Task: estimate the DFT-r2SCAN result for ScMg2Ge (P4/mmm).
Answer: ΔE_hull 102 meV atom⁻¹, cohesive energy 3.21 eV per atom, density of states at the Fermi level 0.34 per eV per atom, bare Sommerfeld coefficient 3.24 mJ/(mol K²) and mass density 3.56 g/cc

Task: estimate the DFT-r2SCAN result for CuNb3Se6 (P63/mcm, No. 193).
Answer: ΔE_hull 24 meV atom⁻¹, cohesive energy 4.73 eV per atom, density of states at the Fermi level 0.65 per eV per atom, bare Sommerfeld coefficient 15.4 mJ/(mol K²) and mass density 6.62 g/cc

Q: What does PBEsol+DMFT give for 1T-palladium diselenide (PdSe2) (P-3m1, No. 164)?
A: The Sommerfeld coefficient γ is 2.976 mJ/(mol K²).

Task: estimate the PBEsol+DMFT result for Zr3Ti3Sn2Si (P-62m, No. 189).
Answer: Sommerfeld coefficient γ 12.942 mJ/(mol K²)

Task: estimate the r²SCAN+rVV10 result for CaIn5S8 (F-43m).
Answer: ΔE_hull 73 meV atom⁻¹, cohesive energy 3.80 eV per atom, density of states at the Fermi level 0.21 per eV per atom, bare Sommerfeld coefficient 7.0 mJ/(mol K²) and mass density 4.26 g/cc

Task: estimate the PBEsol+DMFT result for Co2PdGeSi2 (P4/mmm) (at 3 GPa).
Answer: Sommerfeld coefficient γ 28.404 mJ/(mol K²)

Q: What does DFT-r2SCAN give for Y2MgAg3 (P-3m1, No. 164)?
A: The ΔE_hull is 13 meV atom⁻¹, the cohesive energy is 3.38 eV per atom, the density of states at the Fermi level is 0.62 per eV per atom, the bare Sommerfeld coefficient is 8.70 mJ/(mol K²) and the mass density is 6.58 g/cc.

Task: estimate the DFT-r2SCAN result for HfTiCu4 (Cmmm, No. 65).
Answer: ΔE_hull 43 meV atom⁻¹, cohesive energy 4.56 eV per atom, density of states at the Fermi level 0.27 per eV per atom, bare Sommerfeld coefficient 3.78 mJ/(mol K²), mass density 9.45 g/cc and spin-orbit-corrected formation energy per atom -0.120 eV per atom

Task: estimate the PBEsol+DMFT result for TiMoCu6 (P4/mmm).
Answer: Sommerfeld coefficient γ 12.568 mJ/(mol K²)

Task: estimate the PBEsol+DMFT result for Mo3TeS8 (R-3m, No. 166).
Answer: Sommerfeld coefficient γ 66.91 mJ/(mol K²)

Task: estimate the DFT-r2SCAN result for co-substituted Cu11Sb3 (Ag on 4/22 Cu sites, Pb on 1/6 Sb sites).
Answer: ΔV/V on formation from the elements -7.77 %, enthalpy of formation from the elements 0.108 eV/atom and signed distance to the convex hull of competing phases (negative if stable) 0.10 eV/atom

Task: estimate the PBEsol+DMFT result for TaNbMo2 (Fm-3m, No. 225).
Answer: Sommerfeld coefficient γ 5.560 mJ/(mol K²)